Mo in Fddd was studied in TM, where its volume of the conventional unit cell (8 atoms) equals 127.0 Å³.
orthorhombic IrMnO₄ (iridium manganese oxide) in Cmmm was studied in DFT-PBEsol (remark: not the ground state), where its cell volume equals 118.7 Å³ and its number of formula units Z equals 2.